Simulation summary

1. NiAu₇ (space group Fm3̄m, No. 225): EAM (force field) volume 16.3 Å³ per atom
2. ZnPdPt₂O₆ (space group Cmmm, No. 65): r2SCAN elastic constant (C11) 352 GPa, elastic constant (C12) 152 GPa, elastic constant (C13) 127 GPa, elastic constant (C22) 365 GPa, elastic constant (C23) 153 GPa, elastic constant (C33) 368 GPa
3. HfNb2Pd15Si3 (space group Cmmm), +1.6% uniaxial strain along [010], other dimensions held: PET-OMAD-S (machine-learned potential) energy relative to the unstrained cell 3.458 meV/atom, uniaxial stress, positive in tension 4.471 GPa
4. NaCeO(AsO4) (space group C2/c): r2SCAN mean Bader charge (Na) 0.91 e, mean Bader charge (Ce) 2.45 e, mean Bader charge (As) 2.83 e, mean Bader charge (O) -1.24 e